compound	symmetry	measured	functional	remark	result
trigonal PbPtNpO6	P-31c	-	r²SCAN	-	energy above the hull (EAH) 54 meV/atom; atomization energy per atom 5.15 eV/atom; mass per unit volume 8.96 g/cm^3; formation energy per atom including spin-orbit coupling -1.829 eV/atom
trigonal CsTaTeO6	P312	-	r²SCAN	-	energy above the hull (EAH) 106 meV/atom; atomization energy per atom 5.17 eV/atom; mass per unit volume 5.42 g/cm^3; formation energy per atom including spin-orbit coupling -2.055 eV/atom
tetragonal BaBi4Ti4O15 (barium bismuth titanate)	I4/mmm	BaBi4Ti4O15 (bismuth layer structure): density 7.473 g/cm³ (theoretical (X-ray) density)	r²SCAN	-	energy above the hull (EAH) 54 meV/atom; atomization energy per atom 5.49 eV/atom; mass per unit volume 7.74 g/cm^3; formation energy per atom including spin-orbit coupling -2.385 eV/atom
Ra(OH)2·H2O	Pmc21	-	r2SCAN+rVV10	-	energy above the hull (EAH) 0.0 meV/atom; atomization energy per atom 4.06 eV/atom; mass per unit volume 5.26 g/cm^3; formation energy per atom including spin-orbit coupling -1.614 eV/atom
trigonal Al3H7S	P3m1	-	r2SCAN+rVV10	-	energy above the hull (EAH) 73 meV/atom; atomization energy per atom 2.97 eV/atom; mass per unit volume 1.37 g/cm^3
orthorhombic Sn(PO4)F	Pnma	-	r²SCAN	-	energy above the hull (EAH) 0.0 meV/atom; atomization energy per atom 4.99 eV/atom; mass per unit volume 4.31 g/cm^3; formation energy per atom including spin-orbit coupling -2.287 eV/atom
triclinic C14H15BrINO2	P-1	-	r2SCAN+rVV10	-	energy above the hull (EAH) 217 meV/atom; atomization energy per atom 4.75 eV/atom; mass per unit volume 2.11 g/cm^3; formation energy per atom including spin-orbit coupling -0.148 eV/atom
monoclinic PmPuBr5	P21/m	-	r2SCAN+rVV10	4f levels left out	energy above the hull (EAH) 0.0 meV/atom; mass per unit volume 6.10 g/cm^3; total moment (4f moments not included) 6 μB per formula unit